At the r2SCAN with HSE06 band edges level, H$_\text{i}$ in fresnoite (TiBa$_2$Si$_2$O$_8$) shows a zero-phonon line energy E$_{ZPL}$ for capture of a hole by the defect with charge -1 of 4.12 eV, a lattice relaxation energy for hole capture by the -1 charge state of 2.82 eV, a free-to-bound emission peak (radiative hole capture, initial q = -1) of 1.30 eV and a photoluminescence linewidth at 300 K for recombination of a valence-band hole with the defect in charge state -1 of 0.96 eV.
According to r2SCAN+rVV10 with HSE06 band edges, C$_\text{N}$ in h-boron nitride (remark: further charges may be stable; The perfect crystal gains by a distortion that a defect or a carrier set off in another calculation, so it is probably unstable at 0 K, and these numbers are for the undistorted form) has a zero-phonon line energy E$_{ZPL}$ for capture of a hole by the defect with charge -1 of 2.46 eV, a lattice relaxation energy for hole capture by the -1 charge state of 0.32 eV, a mean energy of the phonons coupled to hole capture by a centre of charge -1 of 165 meV, a lower limit on the Huang–Rhys factor for hole capture by a center of charge -1 of 2.0, a ΔE$_b$ (classical, nonradiative hole capture, q = -1) of 3.53 eV and a free-to-bound emission peak (radiative hole capture, initial q = -1) of 2.14 eV.
According to r2SCAN+rVV10 with HSE06 band edges, Cr$_\text{Zn}$ in ZnSr$_2$P$_2$ in Cmc2$_1$, no. 36 has a ZPL energy for electron capture by the 0 charge state of 0.79 eV, a reorganisation energy λ for electron capture by a centre of charge 0 of 0.30 eV, an average phonon energy ⟨ħω⟩ for electron trapping at a defect of charge 0 of 24 meV, a Huang–Rhys factor (lower bound) for electron capture in the 0 charge state of 12.2, a classical barrier height E$_b$ for radiationless electron capture at defect charge 0 of 0.21 eV and a luminescence band maximum for radiative capture of an electron by the defect with charge 0 of 0.49 eV.
At the r2SCAN with HSE06 band edges level, S$_\text{i}$ in In$_3$YS$_6$ in P2$_1$/m, no. 11 shows a zero-phonon line energy E$_{ZPL}$ for capture of a hole by the defect with charge +1 of 1.01 eV and a lattice relaxation energy for hole capture by the +1 charge state of 0.89 eV.
According to DD-RSH-CAM, B on Zr's site in HfZrO4 in P21 has a ZPL energy for electron capture by the 0 charge state of 4.68 eV, an average phonon energy ⟨ħω⟩ for electron trapping at a defect of charge 0 of 59 meV and a PL FWHM (300 K, electron capture, initial charge 0) of 0.81 eV.
According to r2SCAN with HSE06 band edges, Ti$_\text{Ta}$ in magnesium tantalate in Pbcn, no. 60 has a ZPL energy for electron capture by the 0 charge state of 4.58 eV, a reorganisation energy λ for electron capture by a centre of charge 0 of 1.42 eV, an average phonon energy ⟨ħω⟩ for electron trapping at a defect of charge 0 of 65 meV, a Huang–Rhys factor (lower bound) for electron capture in the 0 charge state of 21.7, a classical barrier height E$_b$ for radiationless electron capture at defect charge 0 of 1.77 eV and a luminescence band maximum for radiative capture of an electron by the defect with charge 0 of 3.16 eV.
According to r2SCAN with HSE06 band edges, Cl$_\text{O}$ in BaNaP$_3$O$_9$ in P2$_1$2$_1$2$_1$, no. 19 (site 4a at 0.01 0.06 0.93) has a zero-phonon line energy E$_{ZPL}$ for capture of a hole by the defect with charge -1 of 4.35 eV, a lattice relaxation energy for hole capture by the -1 charge state of 1.77 eV, a mean energy of the phonons coupled to hole capture by a centre of charge -1 of 58 meV, a lower limit on the Huang–Rhys factor for hole capture by a center of charge -1 of 30.5, a ΔE$_b$ (classical, nonradiative hole capture, q = -1) of 0.94 eV and a free-to-bound emission peak (radiative hole capture, initial q = -1) of 2.58 eV.
According to r2SCAN+rVV10 with HSE06 band edges, Cl$_\text{S}$ in antimony thiophosphate in P$\bar{1}$, no. 2 (site 2i at 0.24 0.63 0.66) has a ZPL energy for electron capture by the 0 charge state of 1.63 eV, a reorganisation energy λ for electron capture by a centre of charge 0 of 1.03 eV, an average phonon energy ⟨ħω⟩ for electron trapping at a defect of charge 0 of 33 meV, a Huang–Rhys factor (lower bound) for electron capture in the 0 charge state of 30.8, a classical barrier height E$_b$ for radiationless electron capture at defect charge 0 of 0.09 eV and a luminescence band maximum for radiative capture of an electron by the defect with charge 0 of 0.60 eV.
At the r2SCAN with HSE06 band edges level, Bi on Pb's site in Pb2B2O5 in P1 (site 1a at 0.75 0.49 0.17) (remark: further charges may be stable) shows a zero-phonon line energy E$_{ZPL}$ for capture of a hole by the defect with charge 0 of 2.91 eV, a lattice relaxation energy for hole capture by the 0 charge state of 1.38 eV, a mean energy of the phonons coupled to hole capture by a centre of charge 0 of 40 meV, a ΔE$_b$ (classical, nonradiative hole capture, q = 0) of 0.43 eV, a free-to-bound emission peak (radiative hole capture, initial q = 0) of 1.54 eV and a photoluminescence linewidth at 300 K for recombination of a valence-band hole with the defect in charge state 0 of 0.69 eV.
At the r2SCAN+rVV10 with HSE06 band edges level, F$_\text{Te}$ in NaCsTe in P4/nmm, no. 129 shows a zero-phonon line energy E$_{ZPL}$ for capture of a hole by the defect with charge 0 of 2.10 eV, a lattice relaxation energy for hole capture by the 0 charge state of 0.46 eV, a mean energy of the phonons coupled to hole capture by a centre of charge 0 of 21 meV, a lower limit on the Huang–Rhys factor for hole capture by a center of charge 0 of 21.6, a ΔE$_b$ (classical, nonradiative hole capture, q = 0) of 1.46 eV and a free-to-bound emission peak (radiative hole capture, initial q = 0) of 1.64 eV.
At the r2SCAN with HSE06 band edges level, Si$_\text{Ga}$ in potassium gallium hydride in Pnma, no. 62 shows a zero-phonon line energy E$_{ZPL}$ for capture of a hole by the defect with charge -1 of 4.43 eV, a lattice relaxation energy for hole capture by the -1 charge state of 2.32 eV, a free-to-bound emission peak (radiative hole capture, initial q = -1) of 2.11 eV and a photoluminescence linewidth at 300 K for recombination of a valence-band hole with the defect in charge state -1 of 0.86 eV.
According to r2SCAN with HSE06 band edges, V$_\text{Zn}$ in Zn$_3$CaO$_4$ in Cm, no. 8 (site 2a at 0.24 0 0.89) (remark: further charges may be stable) has a ZPL energy for electron capture by the -1 charge state of 1.36 eV, a reorganisation energy λ for electron capture by a centre of charge -1 of 0.62 eV, an average phonon energy ⟨ħω⟩ for electron trapping at a defect of charge -1 of 51 meV, a Huang–Rhys factor (lower bound) for electron capture in the -1 charge state of 12.2, a classical barrier height E$_b$ for radiationless electron capture at defect charge -1 of 0.22 eV and a luminescence band maximum for radiative capture of an electron by the defect with charge -1 of 0.73 eV.